Within r2SCAN+rVV10, calcite LuBO3 in R-3c is found to have a total magnetic moment of 0.00 μB/formula unit.